DFT results

Formula	Space group	Functional	Result
Ga2PN	P-4m2	vdW-DF2	unit-cell volume 69.84 Å³; number of formula units Z 1
tetragonal Bi2SnHg	P4/mmm	PBEsol	unit-cell volume 110.0 Å³; number of formula units Z 1
Zr4Ti3	P63/m	r2SCAN	unit-cell volume (14 atoms) 291.5 Å³
Cd3Hg2ZnS6	P3m1	PBEsol	unit-cell volume (Z = 1) 287.8 Å³